Computed values

Compound  Symmetry  System  Method  Remark  Result
TiFeGe2  Pbam  -  r²SCAN  -  number of 3d electrons per titanium atom in filled states 3.0; band center ε_3d − E_F of occupied Ti states -2.02 eV; number of 3d electrons per iron atom in filled states 6.9; band center ε_3d − E_F of occupied Fe states -2.69 eV; number of 4s electrons per germanium atom in filled states 1.4; band center ε_4s − E_F of occupied Ge states -9.23 eV
Zr9Ni2P4  P4/mbm  -  r²SCAN  -  average Bader charge of Zr 1.07 e; average Bader charge of Ni -1.13 e; average Bader charge of P -1.83 e
TiCo2Au  P4/mmm  -  r²SCAN  -  worst-axis resistivity scaling figure of merit ρ_0 × λ 22.5 ×10⁻¹⁶ Ω m²; current spin polarization -31 %
(10-11) Ti5C4N surface  R-3m  N-terminated, with Ti beneath  r²SCAN  -  vacuum work function 4.27 eV
LiBeSb  P6_3mc  -  r²SCAN  -  ordinary refractive index 3.382; refractive index for polarisation parallel to the c-axis 3.507
rubidium metaborate (RbBO2)  R-3c  -  BLYP  -  calculated minimum vertical gap between the valence and conduction bands 3.78 eV
(10-14) MgCdTeSe surface  R3m  Cd-terminated, with Te beneath, from the bulk band edges  r2SCAN+rVV10  -  CBM depth below vacuum 3.57 eV
AgNi2VS4  P-42m  -  HSE  -  largest magnitude of the magnetisation integrated over one Ni-centred atomic sphere 0.93 μB; largest magnitude of the magnetisation integrated over one V-centred atomic sphere 0.28 μB
CsK3Br4  Cmmm  -  r2SCAN+rVV10  -  electric field gradient V_zz at Cs 2.49 ×10²¹ V/m²; (V_xx − V_yy)/V_zz at the Cs site 0.79; modulus of the cesium nuclear quadrupole coupling e²Qq/h 0.207 MHz; highest NQR transition frequency for Cs 0.041 MHz
Co2RuNiCu3  Amm2  -  r²SCAN  doubtful  mean atomic volume 11.7 Å3/atom
Pb2IrBiO6  R-3  -  GGA-PBEsol  -  Debye temperature from elastic wave velocities 277.3 K
NaGdTiO4  P4/nmm  -  r2SCAN and HSE06  -  wavenumber of the most intense infrared band 326 cm^-1; intensity of the strongest IR band 2385 km/mol; IR intensity summed over all modes 7276 km/mol; maximum polar-mode LO frequency ω_LO 912 cm^-1
RbTlPu2Cl8  P2/m  -  r2SCAN+rVV10  -  energy above the hull (EAH) 107 meV per atom; energy of cohesion 3.95 eV atom⁻¹; density ρ 4.43 g/cm3; SOC-corrected formation energy -2.147 eV atom⁻¹
Ba5Bi5O13  C2  -  r²SCAN  -  mean atomic volume 18.3 Å3/atom
Aurivillius-phase strontium bismuth tantalate  Cmc2_1  vacancy on the O sublattice, site 4a at 0 0.21 0.48, in the growth that favours it most  r2SCAN with HSE06 band edges  further charges may be stable  E_f(q = +2, E_F = E_VBM) -3.76 eV; E_f(q = +1, E_F = E_VBM) -0.01 eV; E_f(q = 0, E_F = E_VBM) 3.74 eV
KPdF6  R-3m  -  r²SCAN  -  slope of ln(magnetic moment) vs. ln(volume) -0.01; bulk modulus 24.7 GPa